cubic Cs3SO4Cl (P-43m, no. 215) was studied in r2SCAN, where its unit cell volume equals 254.0 Å³ and its number of atoms in the cell equals 9.

Within r2SCAN, hexagonal dipalladium silicide (P63/mmc, no. 194) is found to have a unit cell volume (6 atoms) of 84.91 Å³ and a volume per atom of 14.15 Å³.

Within r2SCAN, orthorhombic CdZn3Se4 (Pmm2, no. 25) is found to have a volume of the conventional unit cell of 193.1 Å³, a number of formula units Z of 1 and a volume per atom of 24.13 Å³.

Within PET-OMAD-S+D3(BJ) (machine-learned potential), Cd2ZnSeSTe (Imm2) is found to have a unit-cell volume of 310.2 Å³, a number of formula units Z of 2 and a volume per atom of 25.85 Å³.

Within PW91, In3PAs2 (I-4m2) is found to have a conventional cell volume (12 atoms) of 339.1 Å³.

Within PET-OMat-S (machine-learned potential), C54 titanium disilicide is found to have a unit-cell volume (24 atoms) of 339.4 Å³.

Within r2SCAN, Rb2OsTaO6 (Fm-3m) is found to have a volume of the conventional unit cell of 507.2 Å³, a number of formula units Z of 4 and a volume per atom of 12.68 Å³.

Within PET-OMAD-S (machine-learned potential), monoclinic Cd6SSe2Te3 (C2, no. 5) is found to have a volume of the unit cell of 581.4 Å³ and a number of atoms in the cell of 24.